rhombohedral BiI3 / HSE06 with spin–orbit coupling / relaxation-time-normalized electrical conductivity of the undoped crystal at 900 K 0.00017 ×10¹⁸ per Ω m s
triclinic SnAg2BaSe3S in P1 / r2SCAN with spin–orbit coupling (remark: The undoped crystal's own electrons and holes change the coefficient by 10 μV/K or more up to 10¹⁸ per cm³ at 600 K and up to 10¹⁹ at 900 K, and the second set's often at heavier doping and lower temperature too. Those values hang on the gap, and on giving electrons and holes the same relaxation time. r2SCAN usually makes a gap too narrow. HSE06 gives these bands a gap of 0.98 eV) / relaxation-time-normalized electrical conductivity of the undoped crystal at 300 K 4.4e-05 ×10¹⁸ per Ω m s / relaxation-time-normalized electrical conductivity of the undoped crystal at 600 K 0.017 ×10¹⁸ per Ω m s / relaxation-time-normalized electrical conductivity of the undoped crystal at 900 K 0.16 ×10¹⁸ per Ω m s
rhombohedral Bi2Ba3Te2S4 in R-3m / r2SCAN with spin–orbit coupling (remark: The undoped crystal's own electrons and holes change the coefficient by 10 μV/K or more up to 10¹⁸ per cm³ at 300 K, up to 10¹⁹ at 600 K and up to 10²⁰ at 900 K, and the second set's often at heavier doping and lower temperature too. Those values, of which some even have their sign reversed, hang on the gap, and on giving electrons and holes the same relaxation time. r2SCAN usually makes a gap too narrow. HSE06 gives these bands a gap of 0.33 eV) / conductivity-to-relaxation-time ratio (undoped, a direction, 300 K) 0.032 ×10¹⁸ per Ω m s / conductivity-to-relaxation-time ratio (undoped, a direction, 600 K) 0.52 ×10¹⁸ per Ω m s / conductivity-to-relaxation-time ratio (undoped, a direction, 900 K) 1.5 ×10¹⁸ per Ω m s
InGeTe3 in P-31m / r2SCAN with spin–orbit coupling (remark: The undoped crystal's own electrons and holes change the coefficient by 10 μV/K or more up to 10¹⁸ per cm³ at 600 K and up to 10¹⁹ at 900 K, and the second set's often at heavier doping and lower temperature too. Those values, of which some even have their sign reversed, hang on the gap, and on giving electrons and holes the same relaxation time. r2SCAN usually makes a gap too narrow. HSE06 gives these bands a gap of 0.78 eV) / relaxation-time-normalized electrical conductivity of the undoped crystal at 300 K 5.3e-05 ×10¹⁸ per Ω m s / relaxation-time-normalized electrical conductivity of the undoped crystal at 600 K 0.028 ×10¹⁸ per Ω m s / relaxation-time-normalized electrical conductivity of the undoped crystal at 900 K 0.34 ×10¹⁸ per Ω m s